Within HSE, Na in an interstitial position (Naᵢ) in Hf₂Si₂N₂O₅ glass (mean over sites) (remark: this method missed its lab check in oxides; a learned potential made the glass; only 1 of 6 sites gave a value) is found to have a vertical (Franck–Condon) 0 → +1 transition level above the VBM of 2.62 eV and a vertical charge transition level below the CBM, charge 0 to +1 of 2.01 eV.